Calculated properties

Within DFT-r2SCAN, a neutral missing Zn atom (v_Zn) (site 2 of 2) in tetragonal Zn3Pt12Nb [P4/mmm, No. 123] (calculated in a cell of 32 atoms) is found to have an average outward relaxation of the first-neighbor shell around the defect of -0.027 Å and a maximum host-atom displacement of 0.055 Å.
Within r2SCAN+SOC, free carriers (electrons) in antifluorite PtK2Br6 (remark: The undoped crystal's own electrons and holes change the coefficient by 10 μV/K or more up to 10¹⁸ per cm³ at 900 K, and the second set's often at heavier doping and lower temperature too. Those values hang on the gap, and on giving electrons and holes the same relaxation time. r2SCAN usually makes a gap too narrow. HSE06 gives these bands a gap of 1.94 eV) is found to have a Seebeck coefficient S at T = 600 K and doping concentration 1e+18 cm⁻³ of -580 μV K⁻¹, a Seebeck coefficient S at T = 600 K and doping concentration 1e+19 cm⁻³ of -383 μV K⁻¹, a Seebeck coefficient S at T = 600 K and doping concentration 1e+20 cm⁻³ of -195 μV K⁻¹ and a Seebeck coefficient S at T = 600 K and doping concentration 1e+21 cm⁻³ of -58 μV K⁻¹.
Within r2SCAN+rVV10, triclinic C16H10Br2F4N6O2 [P-1, No. 2] is found to have an elastic tensor component C24 of 3.5 GPa, an elastic tensor component C25 of -0.7 GPa, an elastic tensor component C26 of -3.3 GPa, an elastic tensor component C34 of 1.4 GPa, an elastic tensor component C35 of -9.1 GPa and an elastic tensor component C36 of 0.3 GPa.
tetragonal In2MoTi5 [I4/mmm, No. 139] was studied in DFT-r2SCAN, where its bulk modulus B0 equals 123 GPa.
Within r2SCAN+SOC, trigonal AgAsSe2 [P3m1, No. 156] is found to have a spin splitting ΔEVB of 210 meV and a SOC-induced conduction-band spin splitting of 200 meV.
A neutral missing Hf atom (v_Hf) in tetragonal CuMoTiHf [P4mm, No. 99] (calculated in a cell of 32 atoms) was studied in HISS, where its DOS near EF (about ±0.4 eV) equals 0.682 states/eV per atom.
Within DFT-r2SCAN, rhombohedral AlZnPSe [R3m, No. 160] is found to have a static dielectric constant ε0 of 9.5.
Within r2SCAN with HSE06 band edges, a film of VB2 on AlN(0001) (remark: this method failed its lab check) is found to have a Schottky barrier Φn of 2.85 eV and a Schottky barrier Φp of 2.76 eV.
Rh4Sb4SeS3 [R3] (+1.5% biaxial strain in the (0001) plane) was studied in DFT-HSE06, where its out-of-plane strain normal to (0001) equals -1.111 %.
a WTeS/MoSTe van der Waals heterostructure was studied in r2SCAN+rVV10 with HSE06 band edges, where its conduction-band offset (WTeS minus MoSTe) equals -1.032 eV.
Within DFT-r2SCAN, monoclinic Tl2Au4Si [C2/m, No. 12] is found to have a cell volume per atom of 22.6 Å³/atom.
TiCo4Ge3 [I4/mmm] was studied in DFT-PBEsol, where its transverse elastic wave velocity in the polycrystal equals 1.871 km/s and its Debye characteristic temperature from elastic data equals 276.8 K.